{"formula": "NiCu2Au2", "sg": "C2/m", "xc": "DFT-r2SCAN", "real relative permittivity (n² − k²) at 633 nm": -11, "Im(ε) at 633 nm": 19}
{"formula": "BaCaGa4", "sg": "Imm2", "xc": "DFT-r2SCAN", "real relative permittivity (n² − k²) at 633 nm": 10, "Im(ε) at 633 nm": 32}
{"formula": "BaInSn4", "sg": "Immm", "xc": "DFT-r2SCAN", "real relative permittivity (n² − k²) at 633 nm": -12, "Im(ε) at 633 nm": 25}
{"formula": "YMoGe", "sg": "Pnma", "xc": "DFT-r2SCAN", "real relative permittivity (n² − k²) at 633 nm": 5.8, "Im(ε) at 633 nm": 22}
{"formula": "Zr2Fe2Al", "sg": "Cmmm", "xc": "DFT-r2SCAN", "real relative permittivity (n² − k²) at 633 nm": 2.7, "Im(ε) at 633 nm": 28}
{"formula": "Ca2Cu3AuGe4", "sg": "P-4m2", "xc": "DFT-r2SCAN", "real relative permittivity (n² − k²) at 633 nm": -10, "Im(ε) at 633 nm": 8.7}
{"formula": "CaNiSi3", "sg": "I4mm", "xc": "DFT-r2SCAN", "real relative permittivity (n² − k²) at 633 nm": 3.3, "Im(ε) at 633 nm": 16}
{"formula": "ZnF3", "sg": "Pm-3m", "xc": "DFT-r2SCAN", "real relative permittivity (n² − k²) at 633 nm": -4.5, "Im(ε) at 633 nm": 2.3}
{"formula": "SrCuAu4Zn2", "sg": "R-3m", "xc": "DFT-r2SCAN", "real relative permittivity (n² − k²) at 633 nm": -15, "Im(ε) at 633 nm": 18}
{"formula": "LaPdAlGe2", "sg": "I-4m2", "xc": "DFT-r2SCAN", "real relative permittivity (n² − k²) at 633 nm": 4.0, "Im(ε) at 633 nm": 18}
{"formula": "La2GeSe", "sg": "P4/mmm", "xc": "r²SCAN+rVV10", "real relative permittivity (n² − k²) at 633 nm": 3.5, "Im(ε) at 633 nm": 7.8}
{"formula": "Ag5Ga3", "sg": "P-4m2", "xc": "DFT-r2SCAN", "real relative permittivity (n² − k²) at 633 nm": -17, "Im(ε) at 633 nm": 18}
{"formula": "Hf4BC2", "sg": "Cmcm", "xc": "DFT-r2SCAN", "real relative permittivity (n² − k²) at 633 nm": 6.0, "Im(ε) at 633 nm": 17}
{"formula": "BaY2Zn3", "sg": "P4/mmm", "xc": "DFT-r2SCAN", "real relative permittivity (n² − k²) at 633 nm": -1.4, "Im(ε) at 633 nm": 17}
{"formula": "Zr4SnSiC2", "sg": "P-6m2", "xc": "DFT-r2SCAN", "real relative permittivity (n² − k²) at 633 nm": 2.3, "Im(ε) at 633 nm": 17}
{"formula": "Pd3AgBi", "sg": "P21/m", "xc": "DFT-r2SCAN", "real relative permittivity (n² − k²) at 633 nm": -7.2, "Im(ε) at 633 nm": 19}
{"formula": "CaRh6Sn3Si", "sg": "P-6m2", "xc": "DFT-r2SCAN", "real relative permittivity (n² − k²) at 633 nm": -0.75, "Im(ε) at 633 nm": 19}
{"formula": "Ti2Ta3Ru", "sg": "P63/mmc", "xc": "DFT-r2SCAN", "real relative permittivity (n² − k²) at 633 nm": -9.4, "Im(ε) at 633 nm": 25}
{"formula": "ThPtH", "sg": "P21/m", "xc": "DFT-r2SCAN", "real relative permittivity (n² − k²) at 633 nm": 5.0, "Im(ε) at 633 nm": 15}
{"formula": "YAg5Al2", "sg": "Immm", "xc": "DFT-r2SCAN", "real relative permittivity (n² − k²) at 633 nm": -9.5, "Im(ε) at 633 nm": 8.7}
{"formula": "Dy2CdGe2", "sg": "P4/mbm", "xc": "DFT-r2SCAN", "real relative permittivity (n² − k²) at 633 nm": 13, "Im(ε) at 633 nm": 18}
{"formula": "BaZn3Sb3", "sg": "P63/m", "xc": "r²SCAN+rVV10", "real relative permittivity (n² − k²) at 633 nm": 11, "Im(ε) at 633 nm": 4.0}
{"formula": "Sr2PdSn3", "sg": "Cm", "xc": "DFT-r2SCAN", "real relative permittivity (n² − k²) at 633 nm": 3.7, "Im(ε) at 633 nm": 22}
{"formula": "Zr5Zn4Al", "sg": "P4/mmm", "xc": "DFT-r2SCAN", "real relative permittivity (n² − k²) at 633 nm": 7.0, "Im(ε) at 633 nm": 26}